GePb2C2Sn in I-4m2 was studied in r2SCAN, where its wavenumber of the lowest-lying optical phonon at the Brillouin zone centre (negative if imaginary) equals 39.49 cm⁻¹.